Calculated properties

niobium chromium iron boride (Nb4CrFeB4) (P4/m)
functional: MACE-MPA-0 (machine-learned potential)
unit cell volume (10 atoms): 114.1 Å³